At the r2SCAN meta-GGA level, Rh₅Ca₂B₂Sb in P4/mbm shows a hull distance of 35 meV atom⁻¹, a cohesive energy of the solid of 5.29 eV atom⁻¹, a DOS at EF of 0.45 per eV per atom, a bare Sommerfeld coefficient of 10.6 mJ/(mol K²), a mass density of 8.41 g/cc and an E_form (SOC) of -0.652 eV atom⁻¹. According to PBEsol+DMFT, WMoSi3C5 in R3m (-1.5% biaxial strain in the (0001) plane) has a γel of 8.06 mJ/(mol K²). At the r2SCAN+rVV10 level, Bi₂Sr₆NS in Fm3̄m shows a hull distance of 94 meV atom⁻¹, a cohesive energy of the solid of 3.71 eV atom⁻¹, a DOS at EF of 0.30 per eV per atom, a bare Sommerfeld coefficient of 7.2 mJ/(mol K²), a mass density of 5.18 g/cc and an E_form (SOC) of -1.234 eV atom⁻¹. According to PBEsol+DMFT, Ti4PtAg in P4/mmm has a γel of 9.696 mJ/(mol K²). At the r2SCAN meta-GGA level, Ga₇In₁₂Mg in R3̄ shows a cohesive energy of the solid of 2.49 eV atom⁻¹, a DOS at EF of 0.40 per eV per atom, a bare Sommerfeld coefficient of 18.8 mJ/(mol K²) and a mass density of 6.68 g/cc. According to r2SCAN meta-GGA, La₃Ca₃Ge₄ in Amm2 has a hull distance of 34 meV atom⁻¹, a cohesive energy of the solid of 4.19 eV atom⁻¹, a DOS at EF of 0.39 per eV per atom, a bare Sommerfeld coefficient of 9.1 mJ/(mol K²) and a mass density of 4.93 g/cc. At the r2SCAN, harmonic, at constant volume level, CaZrGe2O7 in C2 (element: Ca) shows a constant-volume heat capacity at 298 K (r2SCAN, harmonic approximation) of 202 J/(mol K). According to r2SCAN+rVV10, PaPoO in P4/nmm has a hull distance of 0.0 meV atom⁻¹, a cohesive energy of the solid of 6.40 eV atom⁻¹, a DOS at EF of 0.54 per eV per atom, a bare Sommerfeld coefficient of 3.81 mJ/(mol K²), a mass density of 10.79 g/cc and an E_form (SOC) of -2.314 eV atom⁻¹. According to r2SCAN meta-GGA, Cu3FeS4 in I-42m has a hull distance of 5 meV atom⁻¹, a cohesive energy of the solid of 3.93 eV atom⁻¹, a DOS at EF of 0.47 per eV per atom, a bare Sommerfeld coefficient of 8.80 mJ/(mol K²) and a mass density of 4.41 g/cc. Measurements on Cu3FeS4 (idaite) find a density of 4.2 g/cm³ (specific gravity). At the r2SCAN meta-GGA level, MnSrGe₃ in P6₃/mmc shows a hull distance of 93 meV atom⁻¹, a cohesive energy of the solid of 3.67 eV atom⁻¹, a DOS at EF of 0.28 per eV per atom, a bare Sommerfeld coefficient of 3.35 mJ/(mol K²) and a mass density of 6.04 g/cc. At the r2SCAN+D4, harmonic level, V₂Ga₂PtTe₇ in P3m1 shows a r2SCAN most negative phonon frequency (0 if no imaginary modes) of 0 cm^-1, a highest r2SCAN phonon frequency of 254 cm^-1, a mode-averaged phonon frequency ω_avg from the r2SCAN meta-GGA of 137 cm^-1, a ratio of upper to lower edge energy of the lowest-energy phonon gap with the r2SCAN meta-GGA (taken as 1 if gapless) of 1, a zero-point vibrational energy (ZPVE) from the r2SCAN meta-GGA of 25.4 meV atom⁻¹ and a vib. entropy (298 K, r2SCAN) of 469 J/(mol K). At the r2SCAN meta-GGA level, Sn₂Ni₅Sr in Immm shows a hull distance of 193 meV atom⁻¹, a cohesive energy of the solid of 4.02 eV atom⁻¹, a DOS at EF of 0.87 per eV per atom, a bare Sommerfeld coefficient of 16.48 mJ/(mol K²), a mass density of 7.67 g/cc and an E_form (SOC) of -0.073 eV atom⁻¹.